Computed values

| Crystal | Symmetry | Functional | Result |
|---|---|---|---|
| AgAu2Bi2 | No. 127 | r2SCAN meta-GGA | average partial charge on silver by Bader partitioning 0.12 e; average partial charge on gold by Bader partitioning -0.58 e; average partial charge on bismuth by Bader partitioning 0.52 e |
| Heusler Ni2ZrIn | No. 225 | r2SCAN meta-GGA | average partial charge on nickel by Bader partitioning -0.77 e; average partial charge on zirconium by Bader partitioning 1.52 e; average partial charge on indium by Bader partitioning 0.02 e |
| YIr2PdB | No. 123 | r2SCAN meta-GGA | average partial charge on yttrium by Bader partitioning 1.82 e; average partial charge on iridium by Bader partitioning -0.76 e; average partial charge on palladium by Bader partitioning -0.34 e; average partial charge on boron by Bader partitioning 0.03 e |
| Na2UB2O7 | No. 15 | r2SCAN meta-GGA | average partial charge on sodium by Bader partitioning 0.90 e; average partial charge on uranium by Bader partitioning 3.06 e; average partial charge on boron by Bader partitioning 2.42 e; average partial charge on oxygen by Bader partitioning -1.39 e |
| C16H11N2OP | P-1 | r2SCAN+rVV10 | average partial charge on carbon by Bader partitioning -0.01 e; average partial charge on hydrogen by Bader partitioning 0.09 e; average partial charge on phosphorus by Bader partitioning 3.23 e; average partial charge on oxygen by Bader partitioning -1.51 e; average partial charge on nitrogen by Bader partitioning -1.27 e |
| Mg2ZrPd | No. 63 | r2SCAN meta-GGA | average partial charge on zirconium by Bader partitioning 0.82 e; average partial charge on palladium by Bader partitioning -3.18 e |
| La18Co28In3 | No. 139 | r2SCAN meta-GGA | average partial charge on lanthanum by Bader partitioning 1.13 e; average partial charge on cobalt by Bader partitioning -0.59 e; average partial charge on indium by Bader partitioning -1.27 e |
| LaRuRhP2 | No. 119 | r2SCAN meta-GGA | average partial charge on lanthanum by Bader partitioning 1.57 e; average partial charge on ruthenium by Bader partitioning -0.12 e; average partial charge on rhodium by Bader partitioning -0.32 e; average partial charge on phosphorus by Bader partitioning -0.57 e |
| Ca2GaSbSe5 | Cmc21 | r2SCAN+rVV10 | average partial charge on calcium by Bader partitioning 1.53 e; average partial charge on gallium by Bader partitioning 1.02 e; average partial charge on antimony by Bader partitioning 1.05 e; average partial charge on selenium by Bader partitioning -1.03 e |
| BaFeN2 | No. 15 | r2SCAN meta-GGA | average partial charge on barium by Bader partitioning 1.48 e; average partial charge on iron by Bader partitioning 1.19 e; average partial charge on nitrogen by Bader partitioning -1.33 e |
| La3UO6Cl3 | No. 176 | r2SCAN meta-GGA | average partial charge on lanthanum by Bader partitioning 2.20 e; average partial charge on uranium by Bader partitioning 2.91 e; average partial charge on oxygen by Bader partitioning -1.21 e; average partial charge on chlorine by Bader partitioning -0.75 e |
| Zr2Ni3Si5 | No. 72 | r2SCAN meta-GGA | average partial charge on zirconium by Bader partitioning 1.61 e; average partial charge on nickel by Bader partitioning -1.00 e; average partial charge on silicon by Bader partitioning -0.04 e |
| CaPt7Bi2P2 | No. 139 | r2SCAN meta-GGA | average partial charge on calcium by Bader partitioning 1.35 e; average partial charge on platinum by Bader partitioning -0.48 e; average partial charge on bismuth by Bader partitioning 0.67 e; average partial charge on phosphorus by Bader partitioning 0.34 e |
| Nb2NiS5 | C2/m | r2SCAN meta-GGA | average partial charge on nickel by Bader partitioning 0.53 e; average partial charge on niobium by Bader partitioning 1.76 e; average partial charge on sulfur by Bader partitioning -0.81 e |
| NaTlRaO3 | No. 15 | r2SCAN meta-GGA | average partial charge on sodium by Bader partitioning 0.86 e; average partial charge on thallium by Bader partitioning 1.38 e; average partial charge on radium by Bader partitioning 1.60 e; average partial charge on oxygen by Bader partitioning -1.28 e |
| Ba2Au3Ga4Sn | No. 115 | r2SCAN meta-GGA | average partial charge on barium by Bader partitioning 1.28 e; average partial charge on gold by Bader partitioning -1.07 e; average partial charge on gallium by Bader partitioning 0.19 e; average partial charge on tin by Bader partitioning -0.11 e |
| V4Mo3Al | No. 123 | r2SCAN meta-GGA | average partial charge on vanadium by Bader partitioning 0.59 e; average partial charge on molybdenum by Bader partitioning -0.79 e; average partial charge on aluminum by Bader partitioning 0.03 e |
| WRh2Ir | No. 38 | r2SCAN meta-GGA | average partial charge on tungsten by Bader partitioning 1.20 e; average partial charge on rhodium by Bader partitioning -0.31 e; average partial charge on iridium by Bader partitioning -0.59 e |
| RbLiCoO3 | Cmcm | r2SCAN+U | average partial charge on rubidium by Bader partitioning 0.83 e; average partial charge on lithium by Bader partitioning 0.91 e; average partial charge on cobalt by Bader partitioning 1.63 e; average partial charge on oxygen by Bader partitioning -1.12 e |
| Ni2Rh4Sn2B | I4/mmm | r2SCAN meta-GGA | average partial charge on nickel by Bader partitioning 0.06 e; average partial charge on rhodium by Bader partitioning -0.46 e; average partial charge on tin by Bader partitioning 0.83 e; average partial charge on boron by Bader partitioning 0.09 e |
| Rb2YTe3O12 | R-3m | r2SCAN meta-GGA | average partial charge on rubidium by Bader partitioning 0.92 e; average partial charge on yttrium by Bader partitioning 2.30 e; average partial charge on tellurium by Bader partitioning 3.51 e; average partial charge on oxygen by Bader partitioning -1.22 e |
| SrPd2Si | No. 59 | r2SCAN meta-GGA | average partial charge on strontium by Bader partitioning 1.42 e; average partial charge on palladium by Bader partitioning -0.81 e; average partial charge on silicon by Bader partitioning 0.20 e |
| NaSb(CO3)(SO4) | No. 4 | r2SCAN meta-GGA | average partial charge on sodium by Bader partitioning 0.92 e; average partial charge on antimony by Bader partitioning 2.05 e; average partial charge on carbon by Bader partitioning 2.33 e; average partial charge on sulfur by Bader partitioning 4.06 e; average partial charge on oxygen by Bader partitioning -1.34 e |
| CdS2O7 | No. 14 | r2SCAN meta-GGA | average partial charge on cadmium by Bader partitioning 1.54 e; average partial charge on sulfur by Bader partitioning 4.02 e; average partial charge on oxygen by Bader partitioning -1.37 e |
| Sr3Pd2Ag3 | No. 63 | r2SCAN meta-GGA | average partial charge on strontium by Bader partitioning 1.36 e; average partial charge on palladium by Bader partitioning -0.98 e; average partial charge on silver by Bader partitioning -0.71 e |
| LaMgAg2Au4 | No. 166 | r2SCAN meta-GGA | average partial charge on lanthanum by Bader partitioning 1.71 e; average partial charge on magnesium by Bader partitioning 1.63 e; average partial charge on silver by Bader partitioning 0.03 e; average partial charge on gold by Bader partitioning -0.85 e |
| Hf2AlGe | No. 11 | r2SCAN meta-GGA | average partial charge on hafnium by Bader partitioning 1.21 e; average partial charge on aluminum by Bader partitioning -0.22 e; average partial charge on germanium by Bader partitioning -2.21 e |
| Sr3Ca7Pd4 | No. 12 | r2SCAN meta-GGA | average partial charge on strontium by Bader partitioning 1.17 e; average partial charge on calcium by Bader partitioning 0.97 e; average partial charge on palladium by Bader partitioning -2.57 e |
| Sr3AuGa3Ge2 | P-62m | r2SCAN meta-GGA | average partial charge on strontium by Bader partitioning 1.33 e; average partial charge on gold by Bader partitioning -1.22 e; average partial charge on gallium by Bader partitioning -0.06 e; average partial charge on germanium by Bader partitioning -1.29 e |
| Sr5Sn2Sb6 | No. 55 | r2SCAN+rVV10 | average partial charge on strontium by Bader partitioning 1.41 e; average partial charge on tin by Bader partitioning 0.19 e; average partial charge on antimony by Bader partitioning -1.24 e |
| Ni4Pt | No. 74 | r2SCAN meta-GGA | average partial charge on nickel by Bader partitioning 0.17 e; average partial charge on platinum by Bader partitioning -0.67 e |
| Ca4Te3I2 | No. 12 | r2SCAN+rVV10 | average partial charge on calcium by Bader partitioning 1.49 e; average partial charge on tellurium by Bader partitioning -1.45 e; average partial charge on iodine by Bader partitioning -0.80 e |